{"formula": "AlY2La", "sg": "Immm", "xc": "r²SCAN", "net magnetic moment [μB/formula unit]": 0.00}